Computed values

Y2RuPdGa4 in Amm2 / r²SCAN / reflectance (450 nm) 46 % / reflectance (550 nm) 49 % / reflectance (633 nm) 51 % / reflectance (650 nm) 51 %
InIr2La2 in C2/c / r²SCAN / reflectance (450 nm) 48 % / reflectance (550 nm) 49 % / reflectance (633 nm) 51 % / reflectance (650 nm) 52 %
Nb3Co4B7 in Cmcm / r²SCAN / reflectance (450 nm) 49 % / reflectance (550 nm) 52 % / reflectance (633 nm) 56 % / reflectance (650 nm) 56 %
LiSr3Cd in Cmcm / r²SCAN / reflectance (450 nm) 45 % / reflectance (550 nm) 52 % / reflectance (633 nm) 67 % / reflectance (650 nm) 69 %